Computed values

crystal; symmetry; system; theory; surface ionisation energy [eV]
MgSiPAs; #9; (010) surface, 8.3 Å thin film; mTASK; 5.38
rock salt strontium telluride; #225; (100) surface; r²SCAN+rVV10; 4.73
AcHO2; P21/m; (010) surface, 12.2 Å film; TPSS; 3.83
BaSi7N10; #7; (010) surface, outermost layer N, subsurface Ba, 2 Si and 2 N, from the bulk band edges; HSE06; 5.51